At the r²SCAN level, dilute-limit Al incorporation in Pd$_3$S (space group Cmcm) (remark: it replaces Pd; with a chemical potential of -0.06 eV for the replaced atom) shows a solution energy referenced to the solute's elemental chemical potential of -1.16 eV. At the r²SCAN level, dilute-limit Nb incorporation in Pd$_2$Mo$_3$N (space group P4$_1$32) (remark: it replaces Mo; with a chemical potential of -0.08 eV for the replaced atom) shows a solution energy referenced to the solute's elemental chemical potential of -1.03 eV. According to r²SCAN, dilute-limit Se incorporation in FeMnGe (space group P$\bar{3}$m1) (remark: it replaces Ge; with a chemical potential of -0.2 eV for the replaced atom) has a solution energy referenced to the solute's elemental chemical potential of 0.40 eV. At the r²SCAN level, dilute B incorporated on the Ge sublattice (B$_\text{Ge}$) in Heusler FeCo$_2$Ge (space group Fm$\bar{3}$m) (remark: with a chemical potential of -0.39 eV for the replaced atom) shows a solution energy referenced to the solute's elemental chemical potential of 0.96 eV.